Simulation summary

[r²SCAN+rVV10] Ra4Ba4PtHf7O24 (space group P3m1): cell volume = 595.6 Å³, number of atoms in the cell = 40